Within r²SCAN shifted to the HSE06 gap, Li3TbBi2S6 (lithium terbium bismuth sulfide) (space group C2/m) (remark: 4f levels left out) is found to have a direct-transition absorption onset at α = 1 × 10⁴ cm⁻¹ of 3.15 eV, a calculated optical absorption onset relative to Eg of 0.52 eV, a direct-transition absorption onset at α = 10 × 10⁴ cm⁻¹ of 3.32 eV, a direct optical absorption coefficient α at λ = 589 nm of 0.00 per μm and an ideal PCE at 0.5 μm absorber thickness (direct transitions only) of 2.9 %.
Within r²SCAN shifted to the HSE06 gap, CsAgN2O6 (space group C2/m) is found to have a direct-transition absorption onset at α = 1 × 10⁴ cm⁻¹ of 4.64 eV, a calculated optical absorption onset relative to Eg of 0.15 eV, a direct optical absorption coefficient α at λ = 589 nm of 0.00 per μm and an ideal PCE at 0.5 μm absorber thickness (direct transitions only) of 0.0 %.
C12H8N6O2S (space group C2/c) was studied in r²SCAN+rVV10 shifted to the HSE06 gap, where its direct-transition absorption onset at α = 1 × 10⁴ cm⁻¹ equals 3.97 eV, its calculated optical absorption onset relative to Eg equals 0.10 eV, its direct-transition absorption onset at α = 10 × 10⁴ cm⁻¹ equals 4.03 eV, its direct optical absorption coefficient α at λ = 589 nm equals 0.00 per μm and its ideal PCE at 0.5 μm absorber thickness (direct transitions only) equals 0.0 %.
Within r²SCAN+rVV10 shifted to the HSE06 gap, NaIn2AlCl6 (sodium indium aluminum chloride) (space group P-3m1) is found to have a direct-transition absorption onset at α = 1 × 10⁴ cm⁻¹ of 4.54 eV, a calculated optical absorption onset relative to Eg of 0.00 eV, a direct-transition absorption onset at α = 10 × 10⁴ cm⁻¹ of 4.59 eV, a direct optical absorption coefficient α at λ = 589 nm of 0.00 per μm and an ideal PCE at 0.5 μm absorber thickness (direct transitions only) of 0.0 %.
TlHg3F7 (thallium mercury fluoride) (space group C2/m) was studied in r²SCAN shifted to the HSE06 gap, where its direct-transition absorption onset at α = 1 × 10⁴ cm⁻¹ equals 3.40 eV, its calculated optical absorption onset relative to Eg equals 0.29 eV, its direct-transition absorption onset at α = 10 × 10⁴ cm⁻¹ equals 3.74 eV, its direct optical absorption coefficient α at λ = 589 nm equals 0.00 per μm and its ideal PCE at 0.5 μm absorber thickness (direct transitions only) equals 1.5 %.
Tl2HgPaBr6 (thallium mercury protactinium bromide) (space group P1) was studied in r²SCAN+rVV10 shifted to the HSE06 gap, where its direct-transition absorption onset at α = 1 × 10⁴ cm⁻¹ equals 4.29 eV, its calculated optical absorption onset relative to Eg equals 1.28 eV, its direct-transition absorption onset at α = 10 × 10⁴ cm⁻¹ equals 5.09 eV, its direct optical absorption coefficient α at λ = 589 nm equals 0.00 per μm and its ideal PCE at 0.5 μm absorber thickness (direct transitions only) equals 1.0 %.
CaZn3O4 (calcium zinc oxide) (space group Cm) was studied in r²SCAN shifted to the HSE06 gap, where its direct-transition absorption onset at α = 1 × 10⁴ cm⁻¹ equals 3.04 eV, its calculated optical absorption onset relative to Eg equals 0.01 eV, its direct-transition absorption onset at α = 10 × 10⁴ cm⁻¹ equals 3.67 eV, its direct optical absorption coefficient α at λ = 589 nm equals 0.00 per μm and its ideal PCE at 0.5 μm absorber thickness (direct transitions only) equals 4.1 %.
Within r²SCAN shifted to the HSE06 gap, K7CaLu2B15O30 (space group R32) is found to have a direct-transition absorption onset at α = 1 × 10⁴ cm⁻¹ of 6.99 eV, a calculated optical absorption onset relative to Eg of 0.80 eV, a direct-transition absorption onset at α = 10 × 10⁴ cm⁻¹ of 8.12 eV, a direct optical absorption coefficient α at λ = 589 nm of 0.00 per μm and an ideal PCE at 0.5 μm absorber thickness (direct transitions only) of 0.0 %.
Within r²SCAN+U+rVV10 shifted to the HSE06 gap, RbNaMnBr4 (space group P21/m) is found to have a direct-transition absorption onset at α = 1 × 10⁴ cm⁻¹ of 4.86 eV, a calculated optical absorption onset relative to Eg of 0.24 eV, a direct-transition absorption onset at α = 10 × 10⁴ cm⁻¹ of 5.59 eV, a direct optical absorption coefficient α at λ = 589 nm of 0.00 per μm and an ideal PCE at 0.5 μm absorber thickness (direct transitions only) of 0.0 %.
Within r²SCAN+rVV10 shifted to the HSE06 gap, Cs2NaLiSe2 (cesium sodium lithium selenide) (space group Ibam) is found to have a direct-transition absorption onset at α = 1 × 10⁴ cm⁻¹ of 3.39 eV, a calculated optical absorption onset relative to Eg of 0.12 eV, a direct-transition absorption onset at α = 10 × 10⁴ cm⁻¹ of 4.07 eV, a direct optical absorption coefficient α at λ = 589 nm of 0.00 per μm and an ideal PCE at 0.5 μm absorber thickness (direct transitions only) of 1.6 %.
Ag2ZnF4 (silver zinc fluoride) (space group Pbam) was studied in r²SCAN shifted to the HSE06 gap, where its direct-transition absorption onset at α = 1 × 10⁴ cm⁻¹ equals 3.62 eV, its calculated optical absorption onset relative to Eg equals 0.95 eV, its direct-transition absorption onset at α = 10 × 10⁴ cm⁻¹ equals 4.90 eV, its direct optical absorption coefficient α at λ = 589 nm equals 0.00 per μm and its ideal PCE at 0.5 μm absorber thickness (direct transitions only) equals 1.0 %.
Na2C3O2 (space group C2/c) was studied in r²SCAN shifted to the HSE06 gap, where its direct-transition absorption onset at α = 1 × 10⁴ cm⁻¹ equals 5.20 eV, its calculated optical absorption onset relative to Eg equals 0.11 eV, its direct-transition absorption onset at α = 10 × 10⁴ cm⁻¹ equals 5.62 eV, its direct optical absorption coefficient α at λ = 589 nm equals 0.00 per μm and its ideal PCE at 0.5 μm absorber thickness (direct transitions only) equals 0.0 %.